Simulation summary

YF3 in P-3c1
functional: r2SCAN
constant-volume heat capacity (Cv, 50 K): 12.8 J/(mol K)
constant-volume heat capacity (Cv, 100 K): 38.4 J/(mol K)
constant-volume heat capacity (Cv, 200 K): 71.6 J/(mol K)
constant-volume heat capacity (Cv, 298 K): 84.8 J/(mol K)
constant-volume heat capacity (Cv, 600 K): 95.6 J/(mol K)
constant-volume heat capacity (Cv, 1000 K): 98.4 J/(mol K)
measured: YF3 (Pnma): heat capacity 86.9 J/(mol K) (298 K)

In3Ag12Cu in P4/mmm
functional: r2SCAN
E_above_hull: 35 meV atom⁻¹
cohesion energy: 2.85 eV per atom
electronic DOS g(E_F): 0.26 per eV per atom
Sommerfeld parameter γ from the bare DOS at E_F: 9.9 mJ/(mol K²)
volumetric mass density: 9.96 g/cm3

Pt2Nb in Fmmm
functional: PBEsol+DMFT
γ: 3.834 mJ/(mol K²)

InHfRu2 in P4/mmm
functional: r2SCAN
E_above_hull: 37 meV atom⁻¹
cohesion energy: 5.83 eV per atom
electronic DOS g(E_F): 0.57 per eV per atom
Sommerfeld parameter γ from the bare DOS at E_F: 5.40 mJ/(mol K²)
volumetric mass density: 12.37 g/cm3
formation energy with SOC: -0.500 eV per atom

InLa3Sb in Fmmm
functional: r2SCAN+rVV10
E_above_hull: 91 meV atom⁻¹
cohesion energy: 4.46 eV per atom
electronic DOS g(E_F): 0.54 per eV per atom
Sommerfeld parameter γ from the bare DOS at E_F: 6.40 mJ/(mol K²)
volumetric mass density: 6.79 g/cm3
formation energy with SOC: -0.832 eV per atom

Fe5B2Ge in I4/mcm
functional: PBEsol+DMFT
γ: 119.68 mJ/(mol K²)

PtRuTi in Cm
functional: r2SCAN
E_above_hull: 66 meV atom⁻¹
cohesion energy: 6.28 eV per atom
electronic DOS g(E_F): 0.57 per eV per atom
Sommerfeld parameter γ from the bare DOS at E_F: 4.05 mJ/(mol K²)
volumetric mass density: 12.99 g/cm3
formation energy with SOC: -0.725 eV per atom

Mo2CrRuN4 in P-3m1, (10-10) surface, 12.2 Å film
functional: PBEsol+DMFT
γ: 27.008 mJ/(mol K²)

Co5Rh in P4/mmm, keeping the RhCu5 lattice
functional: PBEsol+DMFT
γ: 116.88 mJ/(mol K²)

Ca3SiO in Imma
functional: PBEsol
lowest zone-centre optic mode frequency (negative when imaginary): 13.13 1/cm
orientation-averaged linear thermal expansion coefficient α_L(300 K): 13.24 10⁻⁶/K
Grüneisen coefficient at a temperature of 300 K: 1.401
constant-pressure heat capacity (Cp) at 300 K: 114.20 J/(mol K)
entropy at 298.15 K: 137.90 J/(mol K)

Ni3FeP2 in Ibam
functional: r2SCAN
E_above_hull: 67 meV atom⁻¹
cohesion energy: 4.65 eV per atom
electronic DOS g(E_F): 0.26 per eV per atom
Sommerfeld parameter γ from the bare DOS at E_F: 3.66 mJ/(mol K²)
volumetric mass density: 7.30 g/cm3

Sn4Cu4Ti3 in I-42m
functional: r2SCAN, harmonic, at constant volume
constant-volume heat capacity at 298 K (r2SCAN, harmonic approximation): 257 J/(mol K)

SnGaBa in P3m1
functional: r2SCAN
E_above_hull: 9 meV atom⁻¹
cohesion energy: 3.38 eV per atom
electronic DOS g(E_F): 0.43 per eV per atom
Sommerfeld parameter γ from the bare DOS at E_F: 3.06 mJ/(mol K²)
volumetric mass density: 5.64 g/cm3
formation energy with SOC: -0.666 eV per atom

V3O5 in P-1
functional: r2SCAN+U
vibrational entropy at 50 K: 3.2 J/(mol K)
vibrational entropy at 100 K: 19.2 J/(mol K)
vibrational entropy at 200 K: 71.2 J/(mol K)
vibrational entropy at 298 K: 123.2 J/(mol K)
vibrational entropy at 600 K: 240.8 J/(mol K)
vibrational entropy at 1000 K: 337.6 J/(mol K)
measured: V3O5 (P2/c): standard entropy 163 J/(mol K) (298 K)

TaGe2 in Pnma
functional: r2SCAN, harmonic, at constant volume
constant-volume heat capacity at 298 K (r2SCAN, harmonic approximation): 70.8 J/(mol K)

Zn4AgPd in C2/m
functional: r2SCAN
E_above_hull: 45 meV atom⁻¹
cohesion energy: 2.36 eV per atom
electronic DOS g(E_F): 0.24 per eV per atom
Sommerfeld parameter γ from the bare DOS at E_F: 3.30 mJ/(mol K²)
volumetric mass density: 9.10 g/cm3

Ti4C3N in Pm-3m
functional: r2SCAN
constant-volume heat capacity (Cv, 50 K): 4.8 J/(mol K)
constant-volume heat capacity (Cv, 100 K): 32.8 J/(mol K)
constant-volume heat capacity (Cv, 200 K): 97.6 J/(mol K)
constant-volume heat capacity (Cv, 298 K): 137.6 J/(mol K)
constant-volume heat capacity (Cv, 600 K): 180.0 J/(mol K)
constant-volume heat capacity (Cv, 1000 K): 192.0 J/(mol K)

RbS3 in P-1
functional: r2SCAN+rVV10
vibrational entropy at 50 K: 32.4 J/(mol K)
vibrational entropy at 100 K: 70.4 J/(mol K)
vibrational entropy at 200 K: 122.4 J/(mol K)
vibrational entropy at 298 K: 156.8 J/(mol K)
vibrational entropy at 600 K: 222.4 J/(mol K)
vibrational entropy at 1000 K: 272.4 J/(mol K)

FeMnSiO4 in Pnma
functional: r2SCAN+U
constant-volume heat capacity (Cv, 50 K): 16.8 J/(mol K)
constant-volume heat capacity (Cv, 100 K): 51.8 J/(mol K)
constant-volume heat capacity (Cv, 200 K): 100.1 J/(mol K)
constant-volume heat capacity (Cv, 298 K): 126.0 J/(mol K)
constant-volume heat capacity (Cv, 600 K): 157.5 J/(mol K)
constant-volume heat capacity (Cv, 1000 K): 168.0 J/(mol K)

A15 Mo3Ge in Pm-3n
functional: PBEsol+DMFT
γ: 5.216 mJ/(mol K²)

Na2HPO4 in P2_1/c
functional: r2SCAN
constant-volume heat capacity (Cv, 50 K): 24.8 J/(mol K)
constant-volume heat capacity (Cv, 100 K): 62.4 J/(mol K)
constant-volume heat capacity (Cv, 200 K): 104.0 J/(mol K)
constant-volume heat capacity (Cv, 298 K): 128.0 J/(mol K)
constant-volume heat capacity (Cv, 600 K): 165.6 J/(mol K)
constant-volume heat capacity (Cv, 1000 K): 182.4 J/(mol K)
measured: Na2HPO4 (P21/m): heat capacity 32.34 cal/(mol K) (298.15 K, adiabatic calorimetry)

BiAg3Br2Cl6 in C2/m
functional: r2SCAN+rVV10
E_above_hull: 38 meV atom⁻¹
cohesion energy: 2.63 eV per atom
electronic DOS g(E_F): 0.32 per eV per atom
Sommerfeld parameter γ from the bare DOS at E_F: 9.0 mJ/(mol K²)
volumetric mass density: 4.90 g/cm3
formation energy with SOC: -0.683 eV per atom

Ba8RhPd2In in P2/m
functional: r2SCAN
E_above_hull: 68 meV atom⁻¹
cohesion energy: 3.03 eV per atom
electronic DOS g(E_F): 0.56 per eV per atom
Sommerfeld parameter γ from the bare DOS at E_F: 16.0 mJ/(mol K²)
volumetric mass density: 4.49 g/cm3

Ti3MgN4 in Cmmm
functional: first-order quasi-harmonic phonons in HSE06 (with r2SCAN's k-mesh correction)
average linear thermal expansion coefficient at 300 K (HSE06): 7.7 10⁻⁶/K
average linear CTE (300–1000 K, HSE06): 9.5 10⁻⁶/K
HSE06-calculated mean Grüneisen constant at 300 K: 1.92
thermal pressure coefficient γ_V at 300 K calculated with HSE06: 6.08 MPa/K
HSE06 bulk modulus (Reuss average) at 300 K: 260.4 GPa
heat capacity at constant pressure at 300 K by HSE06: 146.4 J/(mol K)

Ni8N in Fm-3m, (111) facet, 4.1 Å thick film
functional: PBEsol+DMFT
γ: 91.71 mJ/(mol K²)

RaAsF in Cmcm
functional: r2SCAN+rVV10
E_above_hull: 0.0 meV atom⁻¹
cohesion energy: 4.40 eV per atom
electronic DOS g(E_F): 0.18 per eV per atom
Sommerfeld parameter γ from the bare DOS at E_F: 1.29 mJ/(mol K²)
volumetric mass density: 7.01 g/cm3
formation energy with SOC: -2.528 eV per atom

CaCuGa2 in R-3m
functional: r2SCAN
E_above_hull: 62 meV atom⁻¹
cohesion energy: 3.30 eV per atom
electronic DOS g(E_F): 0.36 per eV per atom
Sommerfeld parameter γ from the bare DOS at E_F: 3.40 mJ/(mol K²)
volumetric mass density: 5.06 g/cm3

a-Zr0.7La0.3O1.85
functional: r2SCAN+rVV10
remark: a learned potential made the glass
phonon entropy S_ph (T = 300 K): 2.53 k_B per atom
ZPVE: 62.6 meV atom⁻¹

Sc4Pt2CuAu in R-3m
functional: r2SCAN
E_above_hull: 17 meV atom⁻¹
cohesion energy: 5.30 eV per atom
electronic DOS g(E_F): 0.62 per eV per atom
Sommerfeld parameter γ from the bare DOS at E_F: 11.60 mJ/(mol K²)
volumetric mass density: 9.61 g/cm3
formation energy with SOC: -0.958 eV per atom

NiCu2 in Cm
functional: r2SCAN
E_above_hull: 42 meV atom⁻¹
cohesion energy: 4.11 eV per atom
electronic DOS g(E_F): 0.53 per eV per atom
Sommerfeld parameter γ from the bare DOS at E_F: 3.78 mJ/(mol K²)
volumetric mass density: 9.30 g/cm3

MnVZr in Imma
functional: r2SCAN
E_above_hull: 0.0 meV atom⁻¹
cohesion energy: 4.69 eV per atom
electronic DOS g(E_F): 0.49 per eV per atom
Sommerfeld parameter γ from the bare DOS at E_F: 3.48 mJ/(mol K²)
volumetric mass density: 6.57 g/cm3

Tb3Au3Sb4 in I-43d
functional: r2SCAN
vibrational entropy at 50 K: 78 J/(mol K)
vibrational entropy at 100 K: 198 J/(mol K)
vibrational entropy at 200 K: 353 J/(mol K)
vibrational entropy at 298 K: 450 J/(mol K)
vibrational entropy at 600 K: 622 J/(mol K)
vibrational entropy at 1000 K: 749 J/(mol K)